Computed values

rhombohedral antimony(III) selenide [R-3m], 2D sheet, 1 layer by r2SCAN+D3(BJ) => energy of cleavage 0.3 J/m2
trigonal HfSSe [P-3m1], 2D sheet, 4 layers by PBE+D3(BJ) => energy of cleavage 0.5 J/m2
monoclinic BiIn2SbTe6 [Cm], 2D sheet, 1 layer by PET-OMat-S+D3(BJ) (machine-learned potential) => energy of cleavage 0.4 J/m2
GeBiSbTe4 [R3m], sheet, 2 layers by LDA => energy of cleavage 0.4 J/m2
AgBiPCl [R3m], sheet, 3 layers by PBEsol+D3 => energy of cleavage 1.4 J/m2
2H-niobium disulphide, 2D sheet, 1 layer by PBE+D3(BJ) => energy of cleavage 0.5 J/m2
monoclinic molybdenum sulfoselenide [C2/m], 2D sheet, 1 layer by PET-OMat-S+D3(BJ) (machine-learned potential) => energy of cleavage 0.5 J/m2
monoclinic Hf2Zr3S10 [C2/m], 2D sheet, 1 layer by PBE+D3(BJ) => energy of cleavage 0.4 J/m2
monoclinic Ge4SSeTe2 [Pm], 2D sheet, 2 layers by rev-vdW-DF2 (remark: doubtful) => energy of cleavage 0.4 J/m2
AlCl3 [C2/m], sheet, 2 layers by PBE+D3(BJ) => energy of cleavage 0.2 J/m2
gamma-InSe [R3m], sheet, 2 layers by vdW-DF-cx => energy of cleavage 0.3 J/m2
trigonal TaNI [P3m1], 2D sheet, 1 layer by PBE+D3(BJ) => energy of cleavage 0.7 J/m2